Computed values

At the SevenNet-l3i5+D3(BJ) (machine-learned potential) level, C16H22Br6F2As2Sn (P-1) shows a volume of 13.2 Å³ per atom.

According to r²SCAN, Mn2Ni9Sn (P4/mmm) has a magnetic moment of 0.99 μB per atom.

At the r²SCAN level, Sr$_2$Ca$_2$Au$_3$ (R$\bar{3}$m, rhombohedral) shows an interband ε2 (3 eV) of 4.0 and an interband ε2 (5 eV) of 4.2.

At the r²SCAN level, the (010) surface of Ni2Pd16B3 (C2/m) shows a surface energy of 1.61 J/m².